V3NiO8 (No. 8); DFT (r2SCAN); formation energy: -2.29 eV per atom
Ba4Ge3S9Cl2 (No. 173); optB86b-vdW; a: 9.773 Å; c: 12.029 Å [lab value: a = 9.82, c = 12.054 Å (hexagonal)]